Computed values

CdGdNiGe2 (F222, No. 22) by PBEsol+DMFT -> maximum dynamically screened moment of a d shell in the paramagnetic state 0.034 Bohr magnetons, instantaneous d-shell moment (maximum over sites) 0.953 Bohr magnetons, quasiparticle mass enhancement 1.133
TiV4W (F-43m, No. 216) by PBEsol+DMFT -> maximum dynamically screened moment of a d shell in the paramagnetic state 0.208 Bohr magnetons, instantaneous d-shell moment (maximum over sites) 1.871 Bohr magnetons, quasiparticle mass enhancement 1.182
Cr3Au5 (Cmmm, No. 65), external pressure of 2 GPa by PBEsol+DMFT (remark: not the ground state) -> maximum dynamically screened moment of a d shell in the paramagnetic state 4.406 Bohr magnetons, instantaneous d-shell moment (maximum over sites) 4.479 Bohr magnetons
SrCuTeO6 (P312, No. 149) by PBEsol+DMFT -> maximum dynamically screened moment of a d shell in the paramagnetic state 0.282 Bohr magnetons, instantaneous d-shell moment (maximum over sites) 0.987 Bohr magnetons, quasiparticle mass enhancement 1.293
CaCu2ZnO4 (Pmmm, No. 47) by PBEsol+DMFT -> maximum dynamically screened moment of a d shell in the paramagnetic state 0.866 Bohr magnetons, instantaneous d-shell moment (maximum over sites) 0.949 Bohr magnetons
A15 Nb3Ir, -1% uniaxial deformation along [111] by PBEsol+DMFT -> maximum dynamically screened moment of a d shell in the paramagnetic state 0.022 Bohr magnetons, instantaneous d-shell moment (maximum over sites) 1.718 Bohr magnetons, quasiparticle mass enhancement 1.087
MnP-type palladium monosilicide (Pnma, No. 62), -2.4% uniaxial deformation along [001] by PBEsol+DMFT -> maximum dynamically screened moment of a d shell in the paramagnetic state 0.000 Bohr magnetons, instantaneous d-shell moment (maximum over sites) 0.780 Bohr magnetons, quasiparticle mass enhancement 1.012
ScTiCu4InGa (P4/mmm) by PBEsol+DMFT -> maximum dynamically screened moment of a d shell in the paramagnetic state 0.637 Bohr magnetons, instantaneous d-shell moment (maximum over sites) 1.743 Bohr magnetons, quasiparticle mass enhancement 1.396
MgCr3VS8 (R3m) by PBEsol+DMFT -> maximum dynamically screened moment of a d shell in the paramagnetic state 3.052 Bohr magnetons, instantaneous d-shell moment (maximum over sites) 3.287 Bohr magnetons